DFT results

When MnFeGe (space group P-3m1) is calculated with r²SCAN, the volume per atom is 13.1 Å3/atom.

We ran HSE on Bi12GeO20 (space group I23) and found that its high-frequency relative permittivity is 5.36, its refractive index n is 2.32, its birefringence magnitude is 0.000, its normal-incidence reflectance below the band gap is 0.158 and its electronic polarizability volume is 74.9 Å³ per formula unit. Experimentally, Bi12GeO20 (I23) has a refractive index of 2.55.

When sodium tellurite (space group P2_1/c) is calculated with r²SCAN, the incompressibility is 40 GPa.

When PrYbSe3 (space group Cmcm) (T = 600 K) is calculated with r²SCAN+rVV10, the a-axis phonon thermal conductivity κ_ph is 1.6 W/mK, the lattice thermal conductivity along [010] is 0.78 W/mK and the κ_L,c is 0.82 W/mK.

When Rb2LiYbF6 (space group Fm-3m) is calculated with r²SCAN, the magnetic moment is 0.10 μB/atom.

We ran PET-MAD-S 1.6 (machine-learned potential) on SrLaAu2P2 (space group P-3m1) and found that its frequency of the lowest Γ-point optical mode (negative values denote imaginary frequencies) is 61.18 cm^-1.

We ran HSE on Ag2CoI4 (space group I-42m) and found that its calculated VBM–CBM gap is 2.89 eV.

We ran SevenNet-0 (machine-learned potential) on As substituting for Zn (site 2 of 2) in 4H-ZnS (space group P63mc) (1 in 16) and found that its substitution energy is 2.81 eV.

When a two-dimensional structure of GaSBr (space group Pmn2_1) (number of layers: 1) is calculated with HSE06+D3, the calculated direct gap E_g,dir is 3.691 eV.

We ran r²SCAN on BaAu6Al2Sn2 (space group P-1) and found that its PDOS(E_F) of barium 5d orbitals per eV per atom of Ba is 0.42, its PDOS(E_F) of gold 5d orbitals per eV per atom of Au is 0.068, its PDOS(E_F) of aluminum 3p orbitals per eV per atom of Al is 0.42, its PDOS(E_F) of tin 5s orbitals per eV per atom of Sn is 0.063 and its PDOS(E_F) of tin 5p orbitals per eV per atom of Sn is 0.44.

When amorphous Hf53Sc47 oxide is calculated with r²SCAN+rVV10 (remark: a learned potential made the glass; this method failed its lab check; its conductivities tend to be low), the 600 K thermal conductivity by the Allen-Feldman (AF) method is 1.05 W/mK.

When an orthorhombic Bi2TeO6(010)/B1 CdO(100) stack is calculated with r²SCAN+rVV10, the ideal work of separation (W_sep) is 1.31 J m-2, the minimum distance across the interface d_min is 2.21 Å and the potential step due to the interface dipole is 1.41 eV.

We ran r²SCAN+rVV10 on Ba4Fe3Se10 (space group P2_1/c) and found that its volume per atom is 26.7 Å3/atom.

When Sc8CoNi2 (space group C2/m) is calculated with r²SCAN, the intraband plasma frequency is 1.79 eV, the Fermi-surface rms average of v_F is 1.69 ×10⁵ m/s, the ρ_0λ product is 28.3 ×10⁻¹⁶ Ω m², the minimum plasma frequency is 1.35 eV, the ω_p,max is 2.22 eV and the ρλ product along the best axis is 18.7 ×10⁻¹⁶ Ω m².

We ran r²SCAN+rVV10 on K2AgCdBr6 (space group P21/c) and found that its Br 4p orbital occupancy per atom is 5.6 and its band center ε_4p − E_VBM of occupied Br states is -1.65 eV.

We ran r²SCAN+U on Ba2NpMoO6 (space group I4/m) and found that its hull distance is 0.0 meV atom⁻¹, its D_calc is 7.67 g/cc and its formation energy per atom including spin-orbit coupling is -3.103 eV per atom.

We ran HSE on Bi3FeO7 (space group P2_1) and found that its high-frequency relative permittivity is 6.33, its refractive index n is 2.52, its birefringence magnitude is 0.058, its normal-incidence reflectance below the band gap is 0.186 and its electronic polarizability volume is 23.4 Å³ per formula unit.

When CsRbSnTeS2 (space group C2/m) (T = 300 K) is calculated with r²SCAN+rVV10, the a-axis phonon thermal conductivity κ_ph is 0.46 W/mK, the lattice thermal conductivity along [010] is 0.65 W/mK and the κ_L,c is 0.41 W/mK.

When Li3LaPu2S6 (space group C2/m) is calculated with r²SCAN, the first-neighbor distance r(Li–S) is 2.67 Å, the first-neighbor distance r(Pu–S) is 2.80 Å and the first-neighbor distance r(La–S) is 2.87 Å.

When SrCu2SiS4 (space group I-42m) is calculated with MACE-MPA-0 (machine-learned potential) (remark: doubtful: it relaxed to a cell whose proportions differ from the given one's by over 8%), the frequency of the lowest Γ-point optical mode (negative values denote imaginary frequencies) is 54.60 cm^-1.

We ran r²SCAN on Pt5GeSb (space group P4/mmm) and found that its CIELAB lightness L* is 82, its redness (a*) is 0.00, its yellowness (b*) is -2 and its CIE 1976 a,b chroma is 2.

We ran r²SCAN on CoNb8O9 (space group Pmmm) and found that its volume per atom is 12.3 Å3/atom.

We ran GGA-PBEsol on cadmium diarsenide (space group I4_122) (-1% isotropic strain within the (001) plane) and found that its frequency of the lowest Γ-point optical mode (negative values denote imaginary frequencies) is 49.87 cm^-1, its κ_l,avg (300 K) is 2.979 W/mK, its lattice thermal conductivity κ_⊥ (normal to c) at 300 K is 2.146 W/mK, its lattice thermal conductivity in the c direction at 300 K is 4.645 W/mK and its isotropic average of the lattice thermal conductivity tensor at 300 K in the absence of isotopic disorder is 2.995 W/mK.

When CdAu2F8 (space group C2/m) is calculated with r²SCAN+rVV10, the D_calc is 6.777 g/cc, the average nearest-neighbor distance ⟨d_NN⟩ is 1.954 Å, the lattice constant a is 9.445 Å, the cell parameter along the b axis is 6.544 Å, the c lattice constant is 5.315 Å and the interaxial angle β in the conventional cell is 100.9 deg.